Computed values

compound, symmetry, theory, result
FeTaNbS6, P1, PET-OMat-S+D3(BJ) (machine-learned potential), unit cell volume (9 atoms) 156.4 Å³
MoV3O6, #146, GGA-PBEsol, unit cell volume (hexagonal axes) 289.3 Å³; number of atoms in the cell 30; volume per atom 9.643 Å³
InAl2B3Sb5As, #1, GGA-PBEsol, unit cell volume 276.4 Å³; number of formula units Z 1
CuPt6Co, #123, r²SCAN, unit cell volume (8 atoms) 115.6 Å³
ZnRh2Ti, #225, GGA-PBEsol, unit cell volume 217.7 Å³; number of atoms in the cell 16
Sr2SbBr, #166, PET-OMat-S (machine-learned potential), unit cell volume (hexagonal axes) 454.2 Å³; number of formula units Z 3
PtPdSe4O10, #2, rVV10, unit cell volume (Z = 1) 237.4 Å³
AlIn3PSb3, #160, MACE-MPA-0 (machine-learned potential), unit cell volume (hexagonal axes) 764.2 Å³; number of formula units Z 3
Sn7Mn8La21C12, #225, r²SCAN, unit cell volume (192 atoms) 4612 Å³
PtPd5La4Ca2, #139, HSE, unit cell volume 578.2 Å³; number of formula units Z 2
Mo24Si7P, Im-3, GGA-PBEsol, unit cell volume (64 atoms) 916.5 Å³
ReCs2I4Cl2, #12, r2SCAN+rVV10, unit cell volume 683.1 Å³; number of formula units Z 2
rutile hafnia, -, GGA-PBE, unit cell volume (Z = 2) 76.63 Å³
Ag3GeTe4, I-42m, r2SCAN+rVV10, unit cell volume 488.5 Å³; number of atoms in the cell 16
Hf2Pt9Zn, P4/mmm, r²SCAN, unit cell volume 187.7 Å³; number of atoms in the cell 12; volume per atom 15.64 Å³
Mo7Ge, #200, OFR2, unit cell volume 122.8 Å³; number of formula units Z 1; volume per atom 15.35 Å³